First-principles data

BaPbAl4S8 (P422) was studied in HSE06, where its cell volume V (14 atoms) equals 342.3 Å³.